{"formula": "Cu2ZnHfS4", "sg": "I-42m", "xc": "r²SCAN", "powder SHG coefficient [pm/V]": 18.0, "largest nonlinear optical coefficient d with fundamental and second harmonic polarised in the same direction [pm/V]": 24.6, "Miller's rule coefficient Δ [pm/V]": 0.066}
{"formula": "MgCdS2", "sg": "P3m1", "xc": "r²SCAN", "powder SHG coefficient [pm/V]": 3.67, "largest nonlinear optical coefficient d with fundamental and second harmonic polarised in the same direction [pm/V]": 5.11, "Miller's rule coefficient Δ [pm/V]": 0.086}
{"formula": "Sr3Te4O11", "sg": "P-1", "xc": "r²SCAN", "powder SHG coefficient [pm/V]": 0.00, "largest nonlinear optical coefficient d with fundamental and second harmonic polarised in the same direction [pm/V]": 0.00}
{"formula": "alpha-lithium iodate", "xc": "r²SCAN", "powder SHG coefficient [pm/V]": 7.77, "largest nonlinear optical coefficient d with fundamental and second harmonic polarised in the same direction [pm/V]": 9.34, "Miller's rule coefficient Δ [pm/V]": 0.537}
{"formula": "Al2SiS", "sg": "I-42d", "xc": "r²SCAN", "powder SHG coefficient [pm/V]": 25.9, "largest nonlinear optical coefficient d with fundamental and second harmonic polarised in the same direction [pm/V]": 35.4, "Miller's rule coefficient Δ [pm/V]": 0.057}
{"formula": "yttrium calcium oxyborate", "sg": "Cm", "xc": "r²SCAN", "powder SHG coefficient [pm/V]": 1.45, "largest nonlinear optical coefficient d with fundamental and second harmonic polarised in the same direction [pm/V]": 2.18, "Miller's rule coefficient Δ [pm/V]": 0.176}
{"formula": "hafnium titanate", "sg": "P2_12_12", "xc": "r²SCAN", "powder SHG coefficient [pm/V]": 2.48, "largest nonlinear optical coefficient d with fundamental and second harmonic polarised in the same direction [pm/V]": 3.38, "Miller's rule coefficient Δ [pm/V]": 0.027}
{"formula": "CaAg2SiSe4", "sg": "I222", "xc": "r²SCAN", "powder SHG coefficient [pm/V]": 3.53, "largest nonlinear optical coefficient d with fundamental and second harmonic polarised in the same direction [pm/V]": 4.82, "Miller's rule coefficient Δ [pm/V]": 0.016}
{"formula": "CaGeSe2", "sg": "Pm", "xc": "r²SCAN", "powder SHG coefficient [pm/V]": 348, "largest nonlinear optical coefficient d with fundamental and second harmonic polarised in the same direction [pm/V]": 611, "Miller's rule coefficient Δ [pm/V]": 0.373}
{"formula": "BaTiO3", "sg": "Amm2", "xc": "r²SCAN", "powder SHG coefficient [pm/V]": 13.2, "largest nonlinear optical coefficient d with fundamental and second harmonic polarised in the same direction [pm/V]": 19.6, "Miller's rule coefficient Δ [pm/V]": 0.167}
{"formula": "MgCd4Se5", "sg": "R3m", "xc": "r²SCAN", "powder SHG coefficient [pm/V]": 20.4, "largest nonlinear optical coefficient d with fundamental and second harmonic polarised in the same direction [pm/V]": 28.5, "Miller's rule coefficient Δ [pm/V]": 0.168}
{"formula": "AgAlP2Se6", "sg": "C2", "xc": "r²SCAN", "powder SHG coefficient [pm/V]": 52.8, "largest nonlinear optical coefficient d with fundamental and second harmonic polarised in the same direction [pm/V]": 77.7, "Miller's rule coefficient Δ [pm/V]": 0.174}
{"formula": "Mg2TiSnO6", "sg": "R3", "xc": "r²SCAN", "powder SHG coefficient [pm/V]": 4.31, "largest nonlinear optical coefficient d with fundamental and second harmonic polarised in the same direction [pm/V]": 8.35, "Miller's rule coefficient Δ [pm/V]": 0.121}
{"formula": "ScRhTe", "sg": "F-43m", "xc": "r²SCAN", "powder SHG coefficient [pm/V]": 370, "largest nonlinear optical coefficient d with fundamental and second harmonic polarised in the same direction [pm/V]": 506, "RI": 3.883, "Miller's rule coefficient Δ [pm/V]": 0.133}
{"formula": "Tb3GaO6", "sg": "Cmc21", "xc": "r²SCAN", "powder SHG coefficient [pm/V]": 1.08, "largest nonlinear optical coefficient d with fundamental and second harmonic polarised in the same direction [pm/V]": 1.87, "Miller's rule coefficient Δ [pm/V]": 0.044}
{"formula": "cesium nonachlorodibismuthate", "sg": "P-3m1", "xc": "r2SCAN+rVV10", "powder SHG coefficient [pm/V]": 0.00, "largest nonlinear optical coefficient d with fundamental and second harmonic polarised in the same direction [pm/V]": 0.00}
{"formula": "Cd5Te4S", "sg": "R3m", "xc": "r²SCAN", "powder SHG coefficient [pm/V]": 43.6, "largest nonlinear optical coefficient d with fundamental and second harmonic polarised in the same direction [pm/V]": 84.9, "Miller's rule coefficient Δ [pm/V]": 0.175}
{"formula": "dicesium trisulfide", "sg": "Cmc2_1", "xc": "r²SCAN", "powder SHG coefficient [pm/V]": 19.7, "largest nonlinear optical coefficient d with fundamental and second harmonic polarised in the same direction [pm/V]": 30.8, "Miller's rule coefficient Δ [pm/V]": 1.005}
{"formula": "BiGa2Al(BO3)4", "sg": "C2", "xc": "r²SCAN", "powder SHG coefficient [pm/V]": 2.43, "largest nonlinear optical coefficient d with fundamental and second harmonic polarised in the same direction [pm/V]": 3.53, "Miller's rule coefficient Δ [pm/V]": 0.134}
{"formula": "Ca2BiSbO6", "sg": "R3", "xc": "r²SCAN", "powder SHG coefficient [pm/V]": 3.88, "largest nonlinear optical coefficient d with fundamental and second harmonic polarised in the same direction [pm/V]": 5.81, "Miller's rule coefficient Δ [pm/V]": 0.094}
{"formula": "Cu3NbTe3S", "sg": "R3m", "xc": "r²SCAN", "powder SHG coefficient [pm/V]": 28.8, "largest nonlinear optical coefficient d with fundamental and second harmonic polarised in the same direction [pm/V]": 42.0, "Miller's rule coefficient Δ [pm/V]": 0.063}
{"formula": "Ba8HfTi7O24", "sg": "I4mm", "xc": "r²SCAN", "powder SHG coefficient [pm/V]": 10.0, "largest nonlinear optical coefficient d with fundamental and second harmonic polarised in the same direction [pm/V]": 12.0, "Miller's rule coefficient Δ [pm/V]": 0.121}
{"formula": "magnesium gallate", "sg": "R3m", "xc": "r²SCAN", "powder SHG coefficient [pm/V]": 1.11, "largest nonlinear optical coefficient d with fundamental and second harmonic polarised in the same direction [pm/V]": 1.58, "Miller's rule coefficient Δ [pm/V]": 0.066}
{"formula": "MgZnSe2", "sg": "Pmn21", "xc": "r²SCAN", "powder SHG coefficient [pm/V]": 8.54, "largest nonlinear optical coefficient d with fundamental and second harmonic polarised in the same direction [pm/V]": 12.5, "Miller's rule coefficient Δ [pm/V]": 0.116}
{"formula": "NaSm3GeS7", "sg": "P6_3", "xc": "r²SCAN", "powder SHG coefficient [pm/V]": 2.89, "largest nonlinear optical coefficient d with fundamental and second harmonic polarised in the same direction [pm/V]": 3.39, "Miller's rule coefficient Δ [pm/V]": 0.017}
{"formula": "Ag2ScInS4", "sg": "I-4", "xc": "r²SCAN", "powder SHG coefficient [pm/V]": 23.4, "largest nonlinear optical coefficient d with fundamental and second harmonic polarised in the same direction [pm/V]": 32.0, "Miller's rule coefficient Δ [pm/V]": 0.187}